Computed values

[r²SCAN] ScTa2O6 [P321], (21-31) facet: surface energy = 1.26 J/m²
[r²SCAN] Ba15SnO4F24 [Cm], (110) surface: surface energy = 0.40 J/m²
[r2SCAN+rVV10] orthorhombic silicon(IV) selenide, (110) facet: surface energy = 0.12 J/m²
[PBEsol] MgBeZn2Te4 [P3m1], (11-20) surface, 8.5 Å film: surface energy = 0.27 J/m²
[r²SCAN] Co2Al5 [P63/mmc], (0001) surface, no spin: surface energy = 1.59 J/m²
[PBEsol] Ca2Ta2O6F [Fd-3m], (331) facet, different surface termination (remark: perhaps lowered by a distortion): surface energy = 0.74 J/m²
[r²SCAN] h-TiAl2, (100) facet: surface energy = 1.89 J/m²
[r2SCAN+rVV10] Ni3CuAl2 [P4/mmm], (110) facet, slab thickness = 4.1 Å: surface energy = 2.03 J/m²
[r²SCAN] LaGaTe2 [P21/m], (101) surface: surface energy = 0.42 J/m²
[r²SCAN] Cs13LiMgGe16 [P21/c], (210) surface (remark: may be polar): surface energy = 0.26 J/m²
[r²SCAN] Zr4CN [Imma], (211) surface: surface energy = 2.00 J/m²
[MEAM (force field)] Pt3Ni7 [C2/m], (100) facet, slab thickness = 12.8 Å: surface energy = 2.19 J/m²
[r2SCAN+rVV10] Ag2Ga2SeS3 [C2], (30-1) facet: surface energy = 0.61 J/m²
[r²SCAN] Mn3FeCo4 [P4/mmm], (111) surface: surface energy = 2.66 J/m²
[r²SCAN] MgPt3Ga3 [R-3], (2-1-13) surface: surface energy = 1.17 J/m²
[r²SCAN] SrAu2Sn2 [P2_1/m], (100) facet, slab thickness = 9.5 Å: surface energy = 0.66 J/m²